{"compound": "Ba2CoRuO6", "space_group": "I4/mmm", "method": "r2SCAN+U", "cell volume V [Å³]": 259.6, "number of atoms in the cell": 20}
{"compound": "ordered W0.25Mo0.75TeS0.25Se0.75", "space_group": "Pm", "method": "r2SCAN+rVV10", "volume of the conventional unit cell (12 atoms) [Å³]": 280.2, "volume per atom [Å³]": 23.35}
{"compound": "PbAuSiTe3", "space_group": "C2/m", "method": "rev-vdW-DF2", "volume of the conventional unit cell [Å³]": 787.0, "number of atoms in the cell": 24}
{"compound": "Cs4Nb3Si4O17", "space_group": "C2/m", "method": "DFT-r2SCAN", "volume of the conventional unit cell [Å³]": 872.5, "number of atoms in the cell": 56}
{"compound": "PdAuAg2", "space_group": "Pmm2", "method": "DFT-PBEsol", "unit cell volume [Å³]": 64.45, "number of formula units Z": 1}
{"compound": "IrPdGe", "space_group": "P6_3/mmc", "method": "DFT-PBEsol", "volume of the unit cell (Z = 2) [Å³]": 85.98}
{"compound": "MgCdS2", "space_group": "P3m1", "method": "DFT (LDA)", "volume of the unit cell [Å³]": 91.29, "number of formula units Z": 1, "volume per atom [Å³]": 22.82}
{"compound": "h-BN-type ZnO", "space_group": "P6_3/mmc", "method": "DFT-r2SCAN", "volume of the unit cell [Å³]": 45.28, "number of formula units Z": 2}
{"compound": "Nb3WC2N2", "space_group": "Pmm2", "method": "PET-OMat-S (machine-learned potential)", "unit cell volume (Z = 1) [Å³]": 88.88}
{"compound": "Hg3CdTe4", "space_group": "P-43m", "method": "r2SCANh", "volume of the unit cell [Å³]": 280.7, "number of formula units Z": 1}
{"compound": "WCoNi6", "space_group": "Fmmm", "method": "DFT-r2SCAN", "remark": "doubtful", "conventional cell volume (Z = 4) [Å³]": 355.7}
{"compound": "SnZnSeTe", "space_group": "P4/mmm", "method": "DFT-r2SCAN", "cell volume V (4 atoms) [Å³]": 102.0}
{"compound": "MoRu3Al2", "space_group": "P4/mmm", "method": "AM05", "unit cell volume [Å³]": 81.82, "number of atoms in the cell": 6, "volume per atom [Å³]": 13.64}
{"compound": "Lu2CI", "space_group": "P6_3/mmc", "method": "DFT-r2SCAN", "cell volume [Å³]": 166.4, "number of formula units Z": 2}
{"compound": "Sc4LiCu", "space_group": "Cmmm", "method": "DFT-r2SCAN", "cell volume V [Å³]": 246.8, "number of atoms in the cell": 12, "volume per atom [Å³]": 20.57}
{"compound": "tetragonal BaNi2As2", "space_group": "I4/mmm", "method": "r2SCAN+rVV10", "unit-cell volume [Å³]": 197.6, "number of atoms in the cell": 10}